Calculated properties

Sn$_2$CrTe$_2$F$_2$ (P$\bar{4}$m2) by r²SCAN (remark: not the ground state) → volume of the conventional unit cell (Z = 1) 162.9 Å³
Y2HfTiO7 (Cm) by MACE-MPA-0 (machine-learned potential) → unit cell volume 350.6 Å³, number of formula units Z 2
Y$_2$Sc$_2$GaN$_5$ (Cm) by GGA-PBEsol → unit-cell volume 246.6 Å³, number of atoms in the cell 20, volume per atom 12.33 Å³
thorium disilicide (I4/mmm) by PET-OMat-S (machine-learned potential) → conventional cell volume (Z = 2) 121.6 Å³